Calculated properties

| Formula | Symmetry | Theory | Result |
|---|---|---|---|
| ε-Cu₃Sn | Cmcm | PBE | volume of the conventional unit cell (Z = 20) 1168 Å³; volume per atom 14.60 Å³ |
| C1 Co2 Cr3 Si1 | Fd3̄m | r2SCAN | volume of the conventional unit cell (Z = 16) 1163 Å³ |
| Mn2FeSi | I4/mmm | r2SCAN | volume of the conventional unit cell 194.1 Å³; number of formula units Z 4 |
| Hf2Nb2C3N | Pmmm | LDA | volume of the conventional unit cell (8 atoms) 90.13 Å³; volume per atom 11.27 Å³ |
| Hg1 Se1 Te1 Zn1 | R3m | PBEsol+D3(BJ) | volume of the conventional unit cell (hexagonal axes) 328.8 Å³; number of formula units Z 3 |
| Cd1 Mg1 O5 Zn3 | Cm | PBE | volume of the conventional unit cell 261.8 Å³; number of formula units Z 2 |
| PdPt7Ge2 | Cm | PBEsol | volume of the conventional unit cell 316.3 Å³; number of formula units Z 2 |
| As1 Be1 Li1 | P4/nmm | r2SCAN | volume of the conventional unit cell (6 atoms) 86.52 Å³ |
| Au1 F6 Rb1 | R3̄m | LDA | volume of the conventional unit cell (hexagonal axes) 345.6 Å³; number of formula units Z 3 |
| Be3In2O4 | P42/nnm | r2SCAN | volume of the conventional unit cell (18 atoms) 218.9 Å³ |
| Cu3Pt | Fm-3m | PBEsol | volume of the conventional unit cell (Z = 4) 198.3 Å³ |
| Be1 Cs2 Ge1 Se4 | Fddd | r2SCAN+rVV10 | volume of the conventional unit cell (64 atoms) 2043 Å³ |
| cubic SrHfO3 | Pm-3m | r2SCANh | volume of the conventional unit cell 69.50 Å³; number of atoms in the cell 5 |
| Ni3 V1 | Pmmn | SOGGA | volume of the conventional unit cell (Z = 2) 85.50 Å³; volume per atom 10.69 Å³ |
| rhombohedral Al₄C₃ | - | PBE | volume of the conventional unit cell (hexagonal axes, 21 atoms) 244.7 Å³ |
| C1 N2 Rb2 | C2/m | MS0 | volume of the conventional unit cell 210.1 Å³; number of atoms in the cell 10 |